* Ge1 O8 Sn3 (space group Immm): DFT-r2SCAN E_f -1.82 eV atom⁻¹
* Cd3 Mg1 S1 Te3 (space group P3m1), (11-20)-oriented surface, 8.9-Å-thick slab: mBEEF E_vac − E_VBM 5.85 eV
* SrCuAu (space group P-6m2): DFT-r2SCAN avg. Bader charge (Sr) 1.41 e, avg. Bader charge (Cu) -0.30 e, avg. Bader charge (Au) -1.11 e
* Cs2I4O11 (space group P21/c), interstitial Li, in equilibrium with the phases into which the crystal would decompose: r2SCAN with HSE06 band edges (remark: further charges may be stable) formation energy for EF in the middle of the band gap 1.93 eV
* Au1 Ti2 Zn2 (space group P4/mbm): DFT-r2SCAN Zn quadrupolar coupling constant CQ (absolute value) 1.94 MHz, frequency of the uppermost Zn NQR line 0.538 MHz
* C13H12ClN3O4 (space group C2/c): r2SCAN+rVV10 avg. Bader charge (C) 0.15 e, avg. Bader charge (H) 0.24 e, avg. Bader charge (O) -1.06 e, avg. Bader charge (N) -1.30 e, avg. Bader charge (Cl) 3.31 e
* Mo2 S3 Te1 (space group P3m1): r2SCAN+rVV10 average DOS within approximately ±0.2 eV of the Fermi level 0.319 states/eV per atom
* Ru1 Ta2 V1 (space group Fm-3m): DFT-r2SCAN fractional change in magnetic moment per fractional change in volume 2.85, bulk modulus 232 GPa
* Ba1 Cu2 Ni3 (space group P6/mmm): DFT-r2SCAN unscreened intraband plasma energy 3.02 eV, unscreened plasma energy (minimum over polarisation directions) 2.65 eV, lowest plasmon energy ħω_pl 7.38 eV, Q_LSP (−ε′/ε″) at 633 nm 0.03, absorptance averaged over the solar spectrum in the opaque limit 43 %, visible transmittance T_vis at a film thickness of 10 nm 24 %
* Cu1 Ga1 Mn1 Zn1 (space group F-43m): DFT-r2SCAN per-atom electron population of the occupied Ga(4s) states 1.4, occupied Ga 4s band centre relative to EF -7.51 eV, per-atom electron population of the occupied Ga(4p) states 3.2, occupied Ga 4p band centre relative to EF -3.88 eV
* Cd1 N2 Si1 (space group Pna2_1): DFT-HSE06 calculated smallest direct band-gap energy Eg,dir 3.39 eV
* Ge2 O7 Sc1 Y1 (space group C2), negative charge carriers (e⁻): r2SCAN+SOC Seebeck coefficient at 900 K and a carrier concentration of 1e+18 cm⁻³ -547 μV/K, Seebeck coefficient at 900 K and a carrier concentration of 1e+19 cm⁻³ -350 μV/K, Seebeck coefficient at 900 K and a carrier concentration of 1e+20 cm⁻³ -167 μV/K, Seebeck coefficient at 900 K and a carrier concentration of 1e+21 cm⁻³ -53 μV/K
* Ir2ZnSi (space group P4/mmm): DFT-r2SCAN compression modulus 238 GPa
* Nb0.9Mg0.1O2.35/GaN stack: r2SCAN with hybrid band edges (remark: a learned potential made the glass) barrier height for holes going from GaN to Nb0.9Mg0.1O2.35 1.209 eV
* Pt1 Rh2 V3 (space group P4/mmm): DFT-r2SCAN spin contribution to the total magnetic moment with SOC 0.26 μB per formula unit
* Zr2Te (space group Pnma), at 600 K: DFT-r2SCAN (remark: metallic, and in good metals electrons carry most of the heat; the lattice part leaves out scattering by electrons, so may be too high) lattice thermal conductivity 2.2 W m-1 K-1, phonon thermal conductivity of the isotopically pure crystal 2.2 W m-1 K-1, phonon thermal conductivity for a grain size of 100 nm 1.7 W m-1 K-1, lattice thermal diffusivity αL 1.2 mm²/s, constant-volume heat capacity 1.78 MJ/(m³ K), mode-heat-capacity-weighted average anharmonic linewidth as a percentage of frequency 1.3